Calculated properties

ordered SnSe₀.₇₅S₁.₂₅ [Cm], point defect Agᵢ / r2SCAN+rVV10 (remark: may include the filling of a band) / binding energy of an extra silver atom to the host lattice -0.08 eV
B₂S₆Sr₃ [C2/c], point defect Agᵢ / r2SCAN+rVV10 / binding energy of an extra silver atom to the host lattice -1.99 eV / relaxation volume of one Ag interstitial 7.2 Å^3 / M_tot(host cell + one Ag atom) − M_tot(host cell) 1 μB